DFT results

| crystal | symmetry | method | remark | orientationally averaged effective hole mass (harmonic average) [m₀] |
|---|---|---|---|---|
| LiAlW2O8 | P2 | GGA-PBE | doubtful | 3.304 |
| antifluorite sodium oxide | - | GGA-PBEsol | doubtful | 4.755 |